Formula & Case & Functional & Remark & Binding energy (positive if they attract) (Ca_Hf(0) + Y_Hf(-1) → Ca_Hf–Y_Hf(-1)) [eV] \\
\hline
baddeleyite-type hafnium dioxide & ($\mathrm{Y_{Hf}}$ + $\mathrm{Ca_{Hf}}$) complex & r2SCAN & the host may rearrange around Ca_Hf–Y_Hf(-1); the host may rearrange around Ca_Hf(0) & 0.50 \\